Simulation summary

Crystal  Symmetry  Case  Theory  Remark  Result
WCrN<sub>2</sub>  Cm, No. 8  neutral N<sub>i</sub>, 32 atoms/cell  HSE12  -  cell spin magnetic moment 1.01 μ_B; maximum spin magnetic moment on a single atom 3.123 μ_B
GaSc<sub>4</sub>N<sub>2</sub>S  P-6m2, No. 187  -  r2SCAN  -  ratio of absorption cross-section to particle volume for a small sphere suspended in water at wavelengths of 400 to 700 nm 22 μm²/μm³; ratio of absorption cross-section to particle volume for a small sphere suspended in water at wavelengths of 700 to 1350 nm 7.9 μm²/μm³
V2Te2O9  P21/c  -  r2SCAN  -  bulk modulus B 34 GPa
ZrS<sub>0.5</sub>O<sub>1.5</sub>  P2<sub>1</sub>/c, No. 14  randomly mixed alloy  r2SCAN  The cell didn't keep the structure that is given, since its atoms moved up to 1.5 Å from their sites, so its values are those of a distorted form  mixing enthalpy ΔH<sub>mix</sub> 166.5 meV per atom; Ω (regular solution model) 1.332 eV per shared site; density 5.06 g/cc; relative volume deviation from Vegard's law 4.6 %